Calculated properties

HfSnO₄ [Cmmm]
functional: AMSET without the carriers' screening of phonons (r2SCAN's bands fitted to HSE06's, with spin-orbit coupling)
μe (AMSET, 600 K): 24 cm² V⁻¹ s⁻¹
(S²σ)_max (n-type, T = 600 K, AMSET): 1.8 μW/(cm K²)
AMSET thermopower at n = 10¹⁹ cm⁻³ and T = 600 K: -219 μV K⁻¹
zT_max (n-type, 600 K, assumed κ_lat): 0.10
second-best-axis μn at 600 K computed with AMSET: 26 cm² V⁻¹ s⁻¹
inverse electron lifetime due to polar phonons in the impurity-free crystal at 600 K: 189.4 per ps